Computed values

Mg3Nb6O11 (space group P-3m1, #164) by r²SCAN (remark: By 300 K the gap moves by over half of itself, which is too much for a theory of second order) -> conduction band edge slope dE_c/dT at room temperature with fixed lattice parameters -0.08 meV/K, CBM ZPR (fixed lattice) -110 meV, phonon-induced CBM shift at room temperature in a fixed cell -117 meV
MgTiNi4 (space group F-43m, #216) by r²SCAN -> ρ 6.868 g/cm³, average nearest-neighbour interatomic distance 2.491 Å, a 6.671 Å, average Ti-site bond length (16 nearest neighbors) 2.797 Å
LiBiI4 (space group P2/m, #10) by HSE -> calculated Eg (direct) 2.67 eV, calculated band gap with SOC 1.72 eV, calculated smallest direct gap including spin–orbit coupling (SOC) 1.73 eV
CrFeRuSi (space group F-43m, #216) by r²SCAN -> occupation n_3d per Cr atom 5.0, occupied Cr 3d band center relative to the valence band maximum -2.26 eV, occupation n_3d per Fe atom 7.0, occupied Fe 3d band center relative to the valence band maximum -1.80 eV, occupation n_4d per Ru atom 7.5, occupied Ru 4d band center relative to the valence band maximum -3.36 eV
Ba2SbSnP(100) slab (space group P2_1/m, #11), thickness t = 22.1 Å by HSE -> surface ionisation energy 3.0 eV
LaCo2AsN (space group Cmcm, #63) by r²SCAN -> average QTAIM charge of La 1.71 e, average QTAIM charge of Co 0.30 e, average QTAIM charge of As -0.80 e, average QTAIM charge of N -1.51 e
Ca4AuBi (space group P2_1/m, #11) by r²SCAN -> Ca-3d N(EF) per eV per Ca atom 0.28, Au-5d N(EF) per eV per Au atom 0.027, Bi-6s N(EF) per eV per Bi atom 0.013, Bi-6p N(EF) per eV per Bi atom 0.088
TbYCuInC (space group Pmmm, #47), 1:1 superlattice by SevenNet-0 (machine-learned potential) -> enthalpy of formation -0.3 eV per atom
AgAu5Ga2 (space group Immm) by r²SCAN -> interband ε2 at 3 eV 7.8, interband ε2 at 5 eV 5.0
MnBGe (space group P2_1/m, #11) by r²SCAN -> enthalpy of formation 0.1 eV per atom
Ca2Bi2O2Se3 (space group C2/m, #12) by r²SCAN -> magnitude of the Bi quadrupole coupling constant 223 MHz, maximum bismuth nuclear quadrupole resonance (NQR) frequency 37.0 MHz, oxygen electric field gradient (Vzz) 7.92 ×10²¹ V/m², EFG asymmetry (O) 0.06, magnitude of the O quadrupole coupling constant 4.91 MHz, maximum oxygen nuclear quadrupole resonance (NQR) frequency 1.47 MHz
Y4Cu3In (space group Pmm2, #25) by r²SCAN -> energy above the hull (EAH) 67 meV/atom, E_coh per atom 4.11 eV per atom, ρ 5.92 g/cm³
Ta7Fe6 (space group R-3m) by r²SCAN -> incompressibility 202 GPa
MgAuAl3 (space group Cmcm) by r²SCAN -> ρ 5.64 g/cm³, E_coh per atom 3.39 eV per atom, DOS(EF) 0.399 per eV per atom
cubic RuAl (111)/trigonal SrGeTeO6 (11-22) contact by r2SCAN+rVV10 with HSE06 band edges (remark: this method failed a lab check: a barrier's change between two metals on one substrate) -> Ec − EF at the interface 0.83 eV, EF − Ev at the interface 4.42 eV
MgGa2HfO6 (space group R3, #146) by GGA-PBEsol -> enthalpy of formation -2.6 eV per atom